Simulation summary

* tetragonal strontium chromite (SrCrO3): r²SCAN+U energy above the hull (EAH) 46 meV per atom, DOS at EF 0.57 per eV per atom, unrenormalised electronic heat capacity coefficient 6.70 mJ/(mol K²), theoretical density 5.60 g/cm^3
* TlAm₂Cl₆ (space group P3̄1m, #162): r²SCAN+rVV10 energy above the hull (EAH) 74 meV per atom, E_coh 3.91 eV atom⁻¹, DOS at EF 0.64 per eV per atom, unrenormalised electronic heat capacity coefficient 13.50 mJ/(mol K²), theoretical density 5.07 g/cm^3, formation energy with SOC -2.164 eV atom⁻¹
* Cu2Au (space group Cmcm): r2SCAN energy above the hull (EAH) 5 meV per atom, E_coh 3.78 eV atom⁻¹, DOS at EF 0.29 per eV per atom, unrenormalised electronic heat capacity coefficient 2.04 mJ/(mol K²), theoretical density 13.22 g/cm^3, formation energy with SOC -0.053 eV atom⁻¹
* BaNbV₂O₈ (space group P3̄m1, #164): r²SCAN+U energy above the hull (EAH) 64 meV per atom, DOS at EF 0.15 per eV per atom, unrenormalised electronic heat capacity coefficient 4.3 mJ/(mol K²), theoretical density 3.93 g/cm^3
* Mg₄GaBi₂ (space group P1, #1): r2SCAN energy above the hull (EAH) 144 meV per atom, E_coh 2.17 eV atom⁻¹, DOS at EF 0.16 per eV per atom, unrenormalised electronic heat capacity coefficient 2.59 mJ/(mol K²), theoretical density 5.63 g/cm^3, formation energy with SOC -0.123 eV atom⁻¹
* Ba₃Pd₂ (space group R3̄, #148): r2SCAN energy above the hull (EAH) 6 meV per atom, E_coh 3.36 eV atom⁻¹, DOS at EF 0.58 per eV per atom, unrenormalised electronic heat capacity coefficient 6.80 mJ/(mol K²), theoretical density 5.81 g/cm^3
* Gd₃MnB₇ (space group Cmcm, #63): r2SCAN energy above the hull (EAH) 13 meV per atom, E_coh 5.89 eV atom⁻¹, DOS at EF 0.26 per eV per atom, unrenormalised electronic heat capacity coefficient 6.7 mJ/(mol K²), theoretical density 7.74 g/cm^3
* Mo2CrPd8 (space group C2/m): r2SCAN energy above the hull (EAH) 26 meV per atom, E_coh 4.41 eV atom⁻¹, DOS at EF 0.77 per eV per atom, unrenormalised electronic heat capacity coefficient 20.0 mJ/(mol K²), theoretical density 11.1 g/cm^3
* CoRh₂Pt₅ (space group Fmmm, #69): r2SCAN energy above the hull (EAH) 23 meV per atom, E_coh 5.56 eV atom⁻¹, DOS at EF 1.03 per eV per atom, unrenormalised electronic heat capacity coefficient 19.36 mJ/(mol K²), theoretical density 17.63 g/cm^3, formation energy with SOC -0.055 eV atom⁻¹
* ScIn₄ (space group I4/m, #87): r2SCAN energy above the hull (EAH) 113 meV per atom, E_coh 2.94 eV atom⁻¹, DOS at EF 0.71 per eV per atom, unrenormalised electronic heat capacity coefficient 8.40 mJ/(mol K²), theoretical density 7.01 g/cm^3
* Zr3RhO (space group Cmcm): r2SCAN energy above the hull (EAH) 0.0 meV per atom, E_coh 6.62 eV atom⁻¹, DOS at EF 0.46 per eV per atom, unrenormalised electronic heat capacity coefficient 5.45 mJ/(mol K²), theoretical density 7.76 g/cm^3
* W₃MoTe₂Se₄S₂ (space group P3m1, #156): r²SCAN+rVV10 energy above the hull (EAH) 80 meV per atom, E_coh 4.96 eV atom⁻¹, DOS at EF 0.06 per eV per atom, unrenormalised electronic heat capacity coefficient 1.8 mJ/(mol K²), theoretical density 8.41 g/cm^3, formation energy with SOC -0.513 eV atom⁻¹